First-principles data

r²SCAN+rVV10 predicts that C15H20N4 (space group C2/m, no. 12) has a V/N of 7.4 Å^3/atom.
r²SCAN predicts that the 99Ru Mössbauer spectrum of Sr10RhRu4O20 (space group I4/m) has a δ(Ru) relative to metallic Ru of -0.22 mm/s, a Ru Mössbauer quadrupole coupling constant e²qQ of 0.39 mm/s, an EFG tensor eigenvalue V_zz for Ru of 4.97 ×10²¹ V/m² and an EFG asymmetry parameter η at the Ru site of 0.18.
r²SCAN+U gives RbCuCoO2 (space group R3m, no. 160) a calculated density of 5.62 g/cc, an E_compound − E_competing phases of 248 meV per atom and a density of states at the Fermi level of 0.05 per eV per atom.
r²SCAN+rVV10 predicts that RaSb2F12 (space group C2, no. 5) has an electron band mass of 0.84 m0.
r²SCAN+rVV10 with HSE06 band edges predicts that O incorporated on the Bi sublattice in La3Cu3Bi4 (space group I-43d, no. 220) (at the allowed chemical potentials that minimize its formation energy) has a defect formation energy with E_F halfway between the VBM and CBM of 3.90 eV.
r²SCAN+rVV10 gives C16H16N2O3 (space group P-1) a formation energy from the elements of -0.19 eV/atom.
r²SCAN predicts that YNi4Ga (space group P-6m2, no. 187) has an imaginary part of the interband dielectric function at 3 eV of 10 and an imaginary part of the interband dielectric function at 5 eV of 6.7.
r²SCAN gives ThCoGeN (space group P4/nmm, no. 129) a formation energy from the elements of -1.03 eV/atom.
GGA-PBEsol predicts that Nb3MoRu2 (space group P4/mmm, no. 123) has a formation energy from the elements of -0.20 eV/atom.
r²SCAN+rVV10 gives hexagonal SrPd5(11-21) on fergusonite NdNbO4(110) a shortest nearest-neighbor distance across the interface of 2.27 Å and an interface dipole of 1.58 eV.
r²SCAN+rVV10 predicts that amorphous Hf25.5Si3Zr3Ta1.7O66.9 (remark: a learned potential made the glass) has a mass density (ρ) of 8.651 g/cc, an E of 142.912 GPa, an average coordination number of the cations of 6.299, a bond length (mean) of 2.082 Å and an E_form of -3.612 eV/atom.
MACE-MPA-0+D3(BJ) (machine-learned potential) gives GaAlB2P4 (space group Amm2, no. 38) a lowest ω_opt(Γ) (< 0 if imaginary) of 91.76 cm-1.